{"formula": "LaEu2Pt3Pb3", "sg": "Amm2", "xc": "DFT-r2SCAN", "average atomic basin volume of lanthanum from Bader analysis [Å3]": 21.6, "average atomic basin volume of europium from Bader analysis [Å3]": 19.7, "average atomic basin volume of platinum from Bader analysis [Å3]": 27.3, "average atomic basin volume of lead from Bader analysis [Å3]": 26.0}
{"formula": "cubic C1 La3 Sb1", "sg": "Pm-3m", "xc": "r²SCAN+rVV10", "average atomic basin volume of lanthanum from Bader analysis [Å3]": 24.7, "average atomic basin volume of carbon from Bader analysis [Å3]": 17.1, "average atomic basin volume of antimony from Bader analysis [Å3]": 46.7}